Simulation summary

type-I clathrate germanium in Pm-3n was studied in DFT (r2SCAN), where its shear modulus μ equals 43 GPa and its E-modulus equals 106 GPa. In experiments on Ge (Fd-3m), the shear modulus is 54.8 GPa and the Young's modulus is 128 GPa.
Ca on Zr's site next to Mg on Zr's site in monoclinic ZrO2 in P21/c was studied in PBE0 (remark: the host may rearrange around Ca_Zr–Mg_Zr(-2)), where its binding energy (positive if bound) for Ca_{Zr}⁻² + Mg_{Zr}⁰ ⇌ (Ca_{Zr}-Mg_{Zr})⁻² equals 0.77 eV.
Within PBEsol on HSE06 bands + spin-orbit coupling, ZnTe in F-43m (+2.4% uniaxial strain along [110]) is found to have a spherically averaged electron mobility μn (300 K) of 1207 cm²/(V s), an electron mobility parallel to the applied stress at room temperature of 1217 cm²/(V s), an average electron mobility perpendicular to the stress at room temperature of 1202 cm²/(V s), an isotropically averaged hole mobility (T = 300 K) of 189.2 cm²/(V s), a hole mobility along the stress direction at room temperature of 112.2 cm²/(V s) and an average hole mobility perpendicular to the stress at room temperature of 227.7 cm²/(V s). Experimentally, ZnTe (F-43m) has a hole mobility of 0.01 m²/(V s) (300 K, p-type). Experimentally, unstrained ZnTe (zincblende, F-43m) has an electron mobility of 340 cm²/(V s) (300 K).
NpAc2Cs3Se6 in C2/m was studied in r2SCAN+rVV10, where its Np 5f orbital occupancy per atom equals 4.2, its band center ε_5f − E_VBM of occupied Np states equals -0.29 eV, its Se 4p orbital occupancy per atom equals 4.8 and its band center ε_4p − E_VBM of occupied Se states equals -2.24 eV.